formula  symmetry  system  functional  remark  result
La3NbO4Se2F2  No. 62  F vacancy (VF), 4c site at fractional coordinates (0.06, 0.25, 0.83), growth optimized for forming this defect  r2SCAN with HSE06 band edges  further charges may be stable; By its imaginary polar vibration the perfect crystal would distort at 0 K, and these numbers are for the undistorted form  formation energy in the +1 charge state with the Fermi level at the valence band maximum -0.88 eV; formation energy in the 0 charge state with the Fermi level at the valence band maximum 1.26 eV
GaGeS  No. 166  -  hybrid DFT (HSE06)  -  computed direct band gap 0.78 eV; computed band gap including spin-orbit coupling 0.67 eV; computed lowest direct energy gap with spin–orbit effects 0.67 eV
Pt3Rb2S4  Fmmm  Sm-for-Pt substitution, at (0.25, 0.25, 0) on a 8e lattice site  r2SCAN+rVV10 with HSE06 band edges  -  0–0 transition energy for hole capture starting from charge state 0 1.55 eV; Franck–Condon shift for hole capture at charge 0 0.17 eV; luminescence band maximum for radiative capture of a hole by the defect with charge 0 1.38 eV; emission linewidth at 300 K for hole capture by the 0 charge state 0.22 eV
Ho3ScO6  No. 148  -  hybrid DFT (HSE06)  4f levels left out  computed direct band gap 6.09 eV; computed band gap including spin-orbit coupling 6.06 eV
melt-quenched amorphous Ti18.8Zr8.4Ta5.2O67.5  -  -  DFT (r2SCAN)  a learned potential made the glass  dielectric constant κ (static) 24.855
amorphous C61Si39 at 2.719 g/cm³  -  -  r2SCAN+rVV10  a learned potential made the glass  Young's modulus E 273.044 GPa; average bond distance 1.848 Å; formation energy per atom (E_form) 0.372 eV atom⁻¹; pressure (−Tr(σ)/3) -6.381 GPa
Hf3Ti2NbN6  No. 12  -  DFT (r2SCAN)  -  total magnetic moment per atom 0.0 μB per atom
ordered Sn1.5Si1.5N4  No. 5  +1.5% [001] uniaxial strain  DFT-PBEsol  -  computed direct band gap 1.431 eV